r2SCAN+rVV10 predicts that GeIr2Se2S (P21) has a unit cell volume of 205.0 Å³ and a number of atoms in the cell of 12. r2SCAN meta-GGA predicts that Hg₂BeSeTe₂ (#156) has a unit cell volume of 175.9 Å³ and a number of formula units Z of 1. DFT (PBEsol) predicts that TiC (#186) has a unit cell volume (8 atoms) of 92.13 Å³ and a volume per atom of 11.52 Å³. r2SCAN+rVV10 predicts that La2Pd2O7 (Fd-3m) has a unit cell volume of 1150 Å³ and a number of atoms in the cell of 88. r2SCAN meta-GGA gives Ru₄Rh₃Ni (#187) a unit cell volume (8 atoms) of 106.2 Å³. r2SCAN meta-GGA predicts that BiInSe₃ (#160) has a unit cell volume (hexagonal axes, Z = 3) of 424.9 Å³ and a volume per atom of 28.33 Å³. AM05 predicts that Pt2CdGa (P4/mmm) has a unit cell volume of 62.24 Å³, a number of atoms in the cell of 4 and a volume per atom of 15.56 Å³. PET-OMat-S (machine-learned potential) gives NbCo₂ (#194) a unit cell volume (12 atoms) of 152.0 Å³. r2SCAN+rVV10 gives Mg₂PtO₄ (#95) a unit cell volume of 306.6 Å³, a number of formula units Z of 4 and a volume per atom of 10.95 Å³. DFT (PBEsol) gives Ruddlesden-Popper Sr₂TiO₄ (#139) a unit cell volume of 187.2 Å³, a number of formula units Z of 2 and a volume per atom of 13.37 Å³. PET-OMAD-S (machine-learned potential) gives AgAl₃ (#129) a unit cell volume of 129.3 Å³, a number of atoms in the cell of 8 and a volume per atom of 16.16 Å³. SevenNet-0+D3(BJ) (machine-learned potential) gives Ba2YNbO6 (Fm-3m) a unit cell volume (40 atoms) of 617.5 Å³. DFT (PBE) gives Li₂MgSb₂O₇ (#139) a unit cell volume of 284.0 Å³, a number of formula units Z of 2 and a volume per atom of 11.83 Å³. DFT (PBEsol) predicts that PtTe (R-3m) has a unit cell volume (hexagonal axes) of 269.8 Å³ and a number of atoms in the cell of 12. DFT (PBEsol) predicts that AuBi₂Sb (#166) has a unit cell volume (hexagonal axes, Z = 3) of 332.7 Å³. PBEsol+D3(BJ) predicts that B₆P₂AsSb₃ (#156) has a unit cell volume of 179.1 Å³, a number of formula units Z of 1 and a volume per atom of 14.92 Å³. HSE06 hybrid DFT predicts that Ca₆La₆BiGa₁₇O₆S₃₆ (#1) has a unit cell volume of 1614 Å³ and a number of atoms in the cell of 72. PET-MAD-S 1.6 (machine-learned potential) gives Ca₄RhAg₃ (#166) a unit cell volume (hexagonal axes, 24 atoms) of 561.4 Å³ and a volume per atom of 23.39 Å³. HSE06 hybrid DFT predicts that TaNiAgAl (#216) has a unit cell volume of 237.4 Å³ and a number of formula units Z of 4. r2SCANh gives DyNiSb (#216) a unit cell volume (Z = 4) of 249.6 Å³. r2SCAN meta-GGA predicts that ZrWGe2Si2 (C2/m) has a unit cell volume of 190.9 Å³ and a number of atoms in the cell of 12. r2SCAN meta-GGA predicts that Rb₂Ir₂PtGe₃ (#63) has a unit cell volume (Z = 4) of 776.3 Å³. PET-MAD-S 1.6 (machine-learned potential) predicts that NbW₂Mo₂ (#8) has a unit cell volume (10 atoms) of 162.3 Å³. r2SCAN meta-GGA gives Lu₃ZrRu₄ (#12) a unit cell volume of 572.5 Å³, a number of formula units Z of 4 and a volume per atom of 17.89 Å³. r2SCAN meta-GGA predicts that SrMnRuGe2 (I-4m2) has a unit cell volume of 192.8 Å³ and a number of formula units Z of 2. r2SCAN meta-GGA predicts that Li2AcPO (Cmcm) has a unit cell volume of 321.0 Å³ and a number of formula units Z of 4. LAK predicts that SiC₇ (#215) has a unit cell volume of 55.51 Å³ and a number of formula units Z of 1. vdW-DF-cx gives KSnN (#186) a unit cell volume (6 atoms) of 121.8 Å³ and a volume per atom of 20.30 Å³. DFT (PBEsol) gives LiYbTe₂ (#123) a unit cell volume (Z = 1) of 105.9 Å³. rev-vdW-DF2 predicts that ordered W₀.₅Mo₀.₅Te₂ (#187) has a unit cell volume (6 atoms) of 153.9 Å³. r2SCAN+rVV10 predicts that AgHg2InSe4 (Cm) has a unit cell volume of 450.4 Å³ and a number of atoms in the cell of 16. r2SCAN meta-GGA gives TaAl₂ (#62) a unit cell volume (12 atoms) of 192.0 Å³.